formula, space group, theory, result
MgCN2, Pnma, DFT (r2SCAN), unit cell volume 169.0 Å³; number of formula units Z 4
spinel lithium molybdate, -, B3PW91, unit cell volume 608.6 Å³; number of formula units Z 8; volume per atom 10.87 Å³
CdCl2, R-3m, PBE+D3, "unit cell volume (hexagonal axes, 9 atoms) 229.0 Å³; volume per atom 25.44 Å³"
PbLiCs2Br5, Cmc2_1, r²SCAN+rVV10, unit cell volume 1317 Å³; number of formula units Z 4; volume per atom 36.57 Å³